{"formula": "Li2UBr6", "sg": "C2/m", "xc": "r2SCAN+U shifted to the HSE06 gap", "refractive index n along [100] at λ = 589 nm": 1.86, "nb(589 nm)": 1.91, "index of refraction at 589 nm for light polarized perpendicular to the ab-plane": 1.92}